[r2SCAN meta-GGA] Sc₂V₃Si₄ (P4₁2₁2), (110) face, Sc₄VSi₄-terminated, with 2 Si beneath: out-of-plane displacement of outer silicon atoms (positive away from the slab centre) = 0.08 angstrom, out-of-plane displacement of outer scandium atoms (positive away from the slab centre) = 0.00 angstrom, out-of-plane displacement of outer vanadium atoms (positive away from the slab centre) = -0.17 angstrom
[HSE06+BSE] NaLuO2 (R3m): refractive index at 589 nm including excitonic effects = 1.986
[r2SCAN meta-GGA] La₂ZrRh₄As₃ (P4̄m2): N_5d(E_F) of La in states/(eV·La atom) = 0.62, N_4f(E_F) of La in states/(eV·La atom) = 0.089, N_4d(E_F) of Zr in states/(eV·Zr atom) = 0.97, N_4d(E_F) of Rh in states/(eV·Rh atom) = 0.57, N_4s(E_F) of As in states/(eV·As atom) = 0.014, N_4p(E_F) of As in states/(eV·As atom) = 0.29
[DFT (PBEsol)] FeCu4S4 (I-42m): ΔE_f = -0.3 eV per atom
[r²SCAN + spin-orbit coupling] NaClO₄·2H₂O (P1̄): magnitude of the valence-band spin splitting = 0.00 meV, valence-band linear Rashba/Dresselhaus spin-splitting coefficient = 0.00 eV Å, conduction-band spin splitting = 0.00 meV, spin-splitting coefficient α for conduction electrons = 0.00 eV Å
[r²SCAN+rVV10] Sr₂B₂S₅ (P1): hull distance = 80 meV/atom, cohesive energy = 4.89 eV per atom, calculated density = 2.66 g cm⁻³
[DFT (PBEsol)] MgHfPtZn (F4̄3m): lowest zone-center optical phonon frequency (negative if imaginary) = 96.66 cm^-1
[r2SCAN meta-GGA] Ru₂FeGa (P4/mmm): principal component of the electric field gradient at the ruthenium site = -3.23 ×10²¹ V/m², EFG asymmetry parameter η at the Ru site = 0.37, Ru quadrupolar coupling constant C_Q (absolute value) = 35.9 MHz, highest Ru NQR frequency = 10.5 MHz, principal component of the electric field gradient at the iron site = -0.98 ×10²¹ V/m², EFG asymmetry parameter η at the Fe site = 0.00
[DFT (PBEsol)] TiV₂SiC₄ (Pmm2): cell volume per atom = 11 Å³/atom
[r2SCAN meta-GGA] Sc₄Pt₂Al (R3̄m): free-carrier plasma energy without interband screening = 2.45 eV, lowest of the three principal unscreened plasma energies = 2.25 eV, lowest plasmon excitation energy = 13.26 eV, solar absorptance α_s (opaque) = 51 %, visible light transmission (VLT) through a 10 nm film = 38 %, hyperbolic bandwidth = 0.00 eV
[r²SCAN+U] CuFeAlO4 (P21), at 300 K: a-axis κ_ph within one 100 nm crystallite = 4.9 W m-1 K-1, grain-interior phonon thermal conductivity parallel to b at 100 nm grain size = 4.0 W m-1 K-1, c-axis lattice thermal conductivity of a single 100 nm grain = 3.8 W m-1 K-1
[HSE06 + spin-orbit coupling] Ba₃SrTa₂O₉ (P3̄m1), positive charge carriers (holes): 600 K Seebeck coefficient when doped to 1e+18 carriers per cubic centimeter = 822 uV/K, 600 K Seebeck coefficient when doped to 1e+19 carriers per cubic centimeter = 624 uV/K, 600 K Seebeck coefficient when doped to 1e+20 carriers per cubic centimeter = 426 uV/K, 600 K Seebeck coefficient when doped to 1e+21 carriers per cubic centimeter = 228 uV/K